Compound, Space group, Functional, Result
MgZn₃Se₂Te₂, P3m1, PBEsol, unit cell volume 418.3 Å³; number of formula units Z 2
HfTe₄, P2₁/m, HSE06, unit cell volume 370.7 Å³; number of atoms in the cell 10